First-principles data

| compound | symmetry | system | theory | result |
|---|---|---|---|---|
| BaPd$_{2}$Sb$_{2}$ | P2$_{1}$/m | - | r²SCAN+rVV10 | width of the hyperbolic region 0.00 eV; interband ε$_{2}$ averaged over 800–2500 nm 29 |
| CsPbRhF$_{6}$ | Imma | - | r2SCAN | main component V$_{zz}$ of the EFG tensor at Rh 10.3 ×10²¹ V/m²; asymmetry parameter of the electric field gradient at Rh 0.12 |
| BaGa$_{2}$SnO$_{6}$ | C2/m | temperature: 300, mass of: Ga, mass: 192.0 | Boltzmann equation in the hybrid HSE06, with Ga's mass set to 192 | κ$_{C}$/(κ$_{P}$ + κ$_{C}$) at T = 300 K (phonon BTE, HSE06, mass substitution on one element) 5.32 %; 4ph share of the total scattering rate of heat-carrying phonons at 300 K (HSE06 phonon BTE, mass substitution on one element) 5.9 %; phonon mean free path at 50% cumulative lattice thermal conductivity at 300 K (BTE, HSE06, one element's mass changed) 24.9 nm; κ$_{lat}$(300 K) along the a axis from the BTE with HSE06 force constants and mass substitution on one element 6.71 W/m·K; b-axis lattice thermal conductivity κ$_{lat}$ at 300 K with mass substitution on one element (HSE06, phonon BTE) 5.72 W/m·K; HSE06 phonon thermal conductivity in the c direction at 300 K from the Boltzmann transport equation with the mass of one atomic species changed 3.42 W/m·K |
| BiRuSe | P2$_{1}$/c | (010) face | r2SCAN | valence band maximum below the vacuum level 4.54 eV |